Calculated properties

r²SCAN predicts that Ba2SrGe2 (space group Immm) has a permittivity at 633 nm (ε1) of 7.9 and a permittivity at 633 nm (ε2) of 17.
r²SCAN gives La2Ag (space group I4/mcm) a permittivity at 633 nm (ε1) of -13 and a permittivity at 633 nm (ε2) of 16.
r²SCAN predicts that V6AuAl (space group Pm-3) has a permittivity at 633 nm (ε1) of -0.36 and a permittivity at 633 nm (ε2) of 30.
r²SCAN gives Hf3S4 (space group Cmmm) a permittivity at 633 nm (ε1) of -9.1 and a permittivity at 633 nm (ε2) of 6.6.
r²SCAN gives SrScRh2 (space group P4/mmm) a permittivity at 633 nm (ε1) of -3.4 and a permittivity at 633 nm (ε2) of 11.
r²SCAN gives Ru6Nb5Ge (space group Immm) a permittivity at 633 nm (ε1) of 11 and a permittivity at 633 nm (ε2) of 35.
r²SCAN gives CaRh6Si4 (space group P-6m2) a permittivity at 633 nm (ε1) of 3.1 and a permittivity at 633 nm (ε2) of 22.
r²SCAN predicts that Al2GaAu8 (space group C2/m) has a permittivity at 633 nm (ε1) of -12 and a permittivity at 633 nm (ε2) of 23.
r²SCAN predicts that Al6RhRu5 (space group Cmmm) has a permittivity at 633 nm (ε1) of -2.0 and a permittivity at 633 nm (ε2) of 4.4.
r²SCAN predicts that Cu2SbAs (space group Amm2) has a permittivity at 633 nm (ε1) of -8.7 and a permittivity at 633 nm (ε2) of 10.
r²SCAN gives AgCu7 (space group C2/m) a permittivity at 633 nm (ε1) of -10 and a permittivity at 633 nm (ε2) of 7.6.
r²SCAN predicts that Pd4ZrHf2Si4 (space group Immm) has a permittivity at 633 nm (ε1) of 4.7 and a permittivity at 633 nm (ε2) of 19.
r2SCAN+rVV10 predicts that CdYbBaSb2 (space group Cmc2_1) has a permittivity at 633 nm (ε1) of 15 and a permittivity at 633 nm (ε2) of 5.3.
r²SCAN predicts that ZnV5 (space group Cmmm) has a permittivity at 633 nm (ε1) of 0.43 and a permittivity at 633 nm (ε2) of 21.
r²SCAN predicts that Al5ZnS8 (space group F-43m) has a permittivity at 633 nm (ε1) of 3.3 and a permittivity at 633 nm (ε2) of 0.34.
r²SCAN gives Ca2Cu6Ge5 (space group I4/mmm) a permittivity at 633 nm (ε1) of -6.9 and a permittivity at 633 nm (ε2) of 6.2.